First-principles data

| crystal | space group | functional | remark | result |
|---|---|---|---|---|
| InSCl | #11 | rVV10 | doubtful: it relaxed to a cell whose proportions differ from the given one's by over 8% | cell volume V (6 atoms) 157.2 Å³; volume per atom 26.20 Å³ |
| V₄Mo₂MnFe | #25 | SevenNet-0 (machine-learned potential) | - | cell volume V (Z = 1) 105.7 Å³ |
| PdSe₂ | #61 | rev-vdW-DF2 | - | cell volume V 241.4 Å³; number of formula units Z 4 |
| SrCaHgP2 | Cmc21 | PET-MAD-S 1.6 (machine-learned potential) | - | cell volume V 495.1 Å³; number of atoms in the cell 20 |
| MgZnO2 | P3m1 | vdW-DF-cx | - | cell volume V 48.61 Å³; number of formula units Z 1 |
| Ge₂VO₆ | #65 | r2SCAN+U | - | cell volume V 340.9 Å³; number of atoms in the cell 36; volume per atom 9.470 Å³ |
| Mg3AsP | P3m1 | r²SCAN | - | cell volume V (5 atoms) 101.5 Å³ |
| RhPd₂ | #12 | MACE-MPA-0 (machine-learned potential) | - | cell volume V (Z = 4) 179.8 Å³ |
| rock-salt SnSe | - | MS-PBEl | - | cell volume V 218.6 Å³; number of atoms in the cell 8 |
| Sc₄CuAu₂Ga | #166 | r²SCAN | - | cell volume V (hexagonal axes) 448.8 Å³; number of formula units Z 3 |
| Er₂CuAu | #225 | r²SCAN | - | cell volume V (16 atoms) 341.1 Å³ |
| Y₂RuZn | #123 | revTPSS | - | cell volume V 81.89 Å³; number of atoms in the cell 4 |
| Li₂ScGa | #216 | r²SCAN | - | cell volume V (Z = 4) 276.2 Å³; volume per atom 17.26 Å³ |
| Mg₂MnSbO₆ | #1 | r2SCAN+U | - | cell volume V (10 atoms) 106.1 Å³ |
| NbW₇Se₁₆ | #187 | r2SCAN+rVV10 | - | cell volume V 498.2 Å³; number of formula units Z 1; volume per atom 20.76 Å³ |
| Hg₂AlBr₄ | #2 | r2SCAN+rVV10 | - | cell volume V (Z = 2) 427.0 Å³ |
| ZnRh₂ | #227 | r²SCAN | - | cell volume V (24 atoms) 362.0 Å³; volume per atom 15.08 Å³ |
| W5Al2B4 | Immm | r²SCAN | - | cell volume V (22 atoms) 253.2 Å³ |
| Gd₂RuAl₃ | #194 | PBE | - | cell volume V (Z = 2) 235.6 Å³ |
| WSi | #221 | SevenNet-l3i5 (machine-learned potential) | - | cell volume V (2 atoms) 28.66 Å³ |
| MnAu₂Ga | #225 | MACE-MPA-0 (machine-learned potential) | - | cell volume V 268.1 Å³; number of atoms in the cell 16 |
| MgGeN₂ | #122 | HSE06 | - | cell volume V (16 atoms) 186.5 Å³ |
| InGa2As3 | Imm2 | PBEsol | - | cell volume V 292.5 Å³; number of formula units Z 2 |
| TeMoO6 | I4/m | SevenNet-l3i5 (machine-learned potential) | - | cell volume V (16 atoms) 215.2 Å³; volume per atom 13.45 Å³ |